Calculated properties

[DFT-PBE] tetragonal Zr2Fe: unit cell volume = 224.3 Å³, number of atoms in the cell = 12
[HSEsol] Pb7Sn24BTe32 in R3m: volume of the unit cell (hexagonal axes) = 6134 Å³, number of atoms in the cell = 192
[DFT (LDA)] Nb2VN3 in P-6m2: cell volume (Z = 1) = 58.66 Å³
[DFT (LDA)] MgCd2ZnSe4 in P3m1: unit cell volume = 205.4 Å³, number of formula units Z = 1, volume per atom = 25.67 Å³
[r2SCAN+rVV10] MgSeO3 (magnesium selenite) in Pnma: unit-cell volume = 224.4 Å³, number of atoms in the cell = 20
[DFT (r2SCAN)] ordered Sn0.5Ge0.125Si0.375 in Pmm2: volume of the conventional unit cell (8 atoms) = 219.6 Å³, volume per atom = 27.45 Å³
[r2SCAN+D3(BJ)] CuAuS4Cl2 in C2: cell volume = 373.2 Å³, number of atoms in the cell = 16
[r2SCAN+rVV10] Cd5Sb2Br4 in I-4: cell volume V = 710.2 Å³, number of formula units Z = 2, volume per atom = 32.28 Å³